Calculated properties

Task: estimate the r2SCAN+U result for Ag$_2$MnPuO$_6$ in P$\bar{1}$, #2.
Answer: sizes of spin moments (with spin-orbit coupling, Mn) 3.26 μB, sizes of spin moments (with spin-orbit coupling, Pu) 1.56 μB, sizes of spin moments (with spin-orbit coupling, O) 0.12 μB and net spin moment (with spin-orbit coupling) 4.94 μB per formula unit

Task: estimate the r2SCAN meta-GGA result for Sc$_5$MnIr$_6$ in Immm, #71.
Answer: elastic constant (C44) 95.7 GPa, elastic constant (C55) 66.3 GPa and elastic constant (C66) 95.1 GPa

Task: estimate the r2SCAN meta-GGA result for LuSb2O4I in P4/mmm.
Answer: field gradient Vzz (Lu) -5.05 ×10²¹ V/m², field gradient's asymmetry (Lu) 0.00, quadrupole coupling size (Lu) 426 MHz, highest NQR line (Lu) 91.3 MHz, field gradient Vzz (Sb) -16.8 ×10²¹ V/m² and field gradient's asymmetry (Sb) 0.00

Q: What does r2SCAN+SOC give for free holes in CdIn$_2$GeN$_4$ in I$\bar{4}$2m, #121 (remark: The undoped crystal's own electrons and holes change the coefficient by 10 μV/K or more up to 10¹⁹ per cm³ at 600 K and up to 10²⁰ at 900 K, and the second set's often at heavier doping and lower temperature too. Those values, of which some even have their sign reversed, hang on the gap, and on giving electrons and holes the same relaxation time. r2SCAN usually makes a gap too narrow. HSE06 gives these bands a gap of 1.16 eV)?
A: The Seebeck coefficient at 600 K (doping 1e+18 per cm³) is 66 μV/K, the Seebeck coefficient at 600 K (doping 1e+19 per cm³) is 563 μV/K, the Seebeck coefficient at 600 K (doping 1e+20 per cm³) is 387 μV/K and the Seebeck coefficient at 600 K (doping 1e+21 per cm³) is 202 μV/K.

Q: What does r2SCAN meta-GGA give for Sr$_8$Mo$_6$O$_{21}$ in P1, #1?
A: The bulk modulus is 145 GPa.

Task: estimate the r2SCAN meta-GGA result for Mg$_2$TiCo$_5$B$_2$ in P4/mbm, #127.
Answer: unscreened plasma energy of free electrons 3.10 eV, least unscreened plasma energy over polarisations 2.51 eV, lowest plasmon 16.77 eV, sunlight absorbed by an opaque piece 46 %, daylight through a 10 nm film 22 % and width of hyperbolic range 0.00 eV

Q: What does DFT (PBEsol) give for Nb$_5$As$_4$Se in P$\bar{6}$m2, #187?
A: The energy of formation is -0.76 eV/atom.

Q: What does PET-OMat-S (machine-learned potential) give for BaAgSi in P6$_3$/mmc, #194 (remark: without LO-TO splitting)?
A: The top optical phonon is 232 cm-1.

Task: estimate the rVV10 result for SiGe$_3$S$_8$ in I$\bar{4}$2m, #121.
Answer: hole mass (harmonic mean over directions) 1.180 m_e, shear modulus (Hill average) 17.95 GPa, Young's modulus (Hill average) 46.01 GPa, highest zone-centre vibration of the computed cell 545.1 cm⁻¹, energy of mixing from GeS2 and SiS2 in the P42/nmc structure -0.137 meV/atom and Poisson's ratio (Hill average) 0.282

Task: estimate the spin-polarised G0W0@r2SCAN (with r2SCAN+U's spin-orbit coupling added) result for NiMn(BO$_3$)$_2$ in R$\bar{3}$, #148 (start: r²SCAN).
Answer: band gap by G0W0 from r2SCAN with spin-orbit coupling 2.91 eV, splitting of the conduction edge between the spins by G0W0 from r2SCAN with spin-orbit coupling 0.21 eV and margin from the conduction edge up to the lowest empty d level by G0W0 from r2SCAN with spin-orbit coupling 0.00 eV

Task: estimate the r2SCAN+rVV10 result for As$_4$Se$_3$ in R$\bar{3}$m, #166.
Answer: calculated band gap 0.00 eV

Task: estimate the r2SCAN meta-GGA result for Cs4(OCN)Cl3 in I4mm.
Answer: volume 30.8 Å³/atom

Q: What does r2SCAN+rVV10 give for ScPO$_4$(100) on TiO$_2$(110) (P4$_2$/mnm)?
A: The work of separation is 0.441 J/m², the shortest distance across is 2.10 Å and the interface dipole is -0.429 eV.

Task: estimate the r2SCAN+SOC result for free holes in NASICON-type CaTi$_4$(PO$_4$)$_6$ (remark: The holes are so heavy that they may hop rather than move in bands, which the calculation assumes).
Answer: Seebeck coefficient at 900 K (doping 1e+18 per cm³) 844 μV/K, Seebeck coefficient at 900 K (doping 1e+19 per cm³) 645 μV/K, Seebeck coefficient at 900 K (doping 1e+20 per cm³) 447 μV/K and Seebeck coefficient at 900 K (doping 1e+21 per cm³) 246 μV/K

Q: What does r2SCAN with HSE06 band edges give for Ag-site Tm in Ag2BeS4Sn in No. 82 (site 2c at 0 0.5 0.25, in the growth that favours it most)?
A: The formation energy with Fermi level at valence band top (charge +2) is 0.00 eV and the formation energy with Fermi level at valence band top (charge 0) is 3.15 eV.

Q: What does r2SCAN meta-GGA give for Pd$_2$Ga$_3$ in P$\bar{3}$m1, #164?
A: The interband ε2 (0.5 eV) is 30, the interband ε2 (0.75 eV) is 31, the interband ε2 (1 eV) is 13, the interband ε2 (1.25 eV) is 13, the interband ε2 (1.5 eV) is 17 and the interband ε2 (2 eV) is 24.

Task: estimate the r2SCAN+rVV10 shifted to the HSE06 gap result for C20H11ClN2O3 in P-1.
Answer: calculated onset above band gap 0.08 eV, onset of direct absorption at 10 per μm 3.43 eV, direct absorption at 589 nm 0.45 per μm and efficiency of an ideal solar cell 0.5 μm thick by direct absorption 21.2 %

Q: What does r2SCAN meta-GGA give for Mg$_2$Mn$_{12}$As$_7$ in Pm, #6?
A: The volume is 16.0 Å³/atom.

Task: estimate the r2SCAN+rVV10 result for Fm-3m GeTe(111) on R-3m Sb2Te3(0001).
Answer: work of separation 0.477 J/m² and shortest distance across 3.14 Å

Task: estimate the r2SCAN+rVV10 result for C$_4$O$_4$N$_4$Cl$_2$ in P2$_1$/c, #14.
Answer: electrons per atom (filled shells, Cl 3p) 4.9 and band centre from the valence band top (filled shells, Cl 3p) -3.69 eV

Task: estimate the r2SCAN+rVV10 result for GeP$_2$Se$_6$ in R3, #146 (T = 300 K).
Answer: lattice thermal conductivity (a) 3.5 W/(m K), lattice thermal conductivity (b) 3.5 W/(m K) and lattice thermal conductivity (c) 0.90 W/(m K)

Q: What does B1WC give for Sr4SO3 in P-43m?
A: The volume is 24.2 Å³/atom.

Q: What does HSE06 hybrid DFT give for C on O's site in BaMo3O10 in P21/c (site 4e at 0.37 0.12 0.11)?
A: The transition level above valence band (+4/+3) is 2.79 eV and the transition level below conduction band (+4/+3) is 0.97 eV.

Task: estimate the r2SCAN meta-GGA result for Au$_4$TeSe$_5$ in I4/m, #87.
Answer: volume 21.4 Å³/atom